Simulation summary

compound	space group	theory	result
Ba6Hf4O13(OH)2	P1	HSE06	cell volume V (Z = 1) 405.8 Å³
Fe3CoPt4Ag4	Pmm2	PBE	unit cell volume 182.4 Å³; number of atoms in the cell 12; volume per atom 15.20 Å³
ZrPt	Cmcm	HSE06	cell volume V (8 atoms) 151.1 Å³
PbGeSiN4	Pm	PBE	unit cell volume (14 atoms) 191.5 Å³; volume per atom 13.68 Å³